Mn3GeCl8 in R-3m by r²SCAN+U+rVV10 → normalized first moment of the occupied Cl 3p projected density of states about the VBM -2.95 eV
AgGaSnS4 in I-4 by r²SCAN+rVV10 → normalized first moment of the occupied Sn 5s projected density of states about the VBM -8.18 eV, electron occupation of the 5p subshell per tin atom 1.9, electron occupation of the 3p subshell per sulfur atom 4.6, normalized first moment of the occupied S 3p projected density of states about the VBM -2.45 eV
TiCrRb2S4 in Fddd by r²SCAN+rVV10 → normalized first moment of the occupied S 3p projected density of states about the VBM -3.25 eV
Cs5SbS4Br2 in Amm2 by r²SCAN+rVV10 → normalized first moment of the occupied S 3p projected density of states about the VBM -0.94 eV, electron occupation of the 4p subshell per bromine atom 5.8, normalized first moment of the occupied Br 4p projected density of states about the VBM -1.36 eV
CdGdKTe3 in Cmcm by r²SCAN+rVV10 → normalized first moment of the occupied Cd 4d projected density of states about the VBM -8.52 eV, electron occupation of the 5s subshell per tellurium atom 1.8, normalized first moment of the occupied Te 5s projected density of states about the VBM -10.41 eV, electron occupation of the 5p subshell per tellurium atom 4.8, normalized first moment of the occupied Te 5p projected density of states about the VBM -1.77 eV
PaRbSe2S in P4/mmm by r²SCAN+rVV10 → normalized first moment of the occupied Se 4p projected density of states about the VBM -2.03 eV, electron occupation of the 3p subshell per sulfur atom 4.4, normalized first moment of the occupied S 3p projected density of states about the VBM -2.43 eV
Ag3Dy2RbTe5 in Cmcm by r²SCAN+rVV10 → normalized first moment of the occupied Te 5s projected density of states about the VBM -11.20 eV, electron occupation of the 5p subshell per tellurium atom 4.7, normalized first moment of the occupied Te 5p projected density of states about the VBM -2.62 eV
MgSbSe2Br in C2/m by r²SCAN+rVV10 → normalized first moment of the occupied Br 4p projected density of states about the VBM -2.12 eV
MnSbS2Cl in Pnma by r²SCAN+rVV10 → normalized first moment of the occupied S 3p projected density of states about the VBM -3.13 eV, electron occupation of the 3p subshell per chlorine atom 5.6, normalized first moment of the occupied Cl 3p projected density of states about the VBM -3.38 eV
SnSrBaBr6 in P42nm by r²SCAN+rVV10 → normalized first moment of the occupied Br 4p projected density of states about the VBM -1.86 eV
TlPd2Se3 in P-3m1 by r2SCAN meta-GGA → normalized first moment of the occupied Se 4p projected density of states about the VBM -3.12 eV